Computed values

a triclinic KSbSe2(010) slab (P-1) was studied in the study of adsorption in HSE06 (starting from r2SCAN+rVV10's structures), where its energy of adsorption of CO from the Heyd–Scuseria–Ernzerhof (HSE06) functional equals -0.10 eV.